DFT results

r2SCAN+rVV10 predicts that C13H8Cl2O (space group C2/c) has a dE_g/dP of -137 meV/GPa, a calculated volumetric deformation potential of the energy gap of 1.69 eV, a calculated derivative of the smallest direct gap with respect to ln V of 1.72 eV and a bulk modulus of 12.3 GPa. DFT (r2SCAN) gives La2SeF4 (space group P42/mnm) a dE_g/dP of 45.7 meV/GPa, a calculated volumetric deformation potential of the energy gap of -4.33 eV, a calculated derivative of the smallest direct gap with respect to ln V of -4.33 eV and a bulk modulus of 94.8 GPa.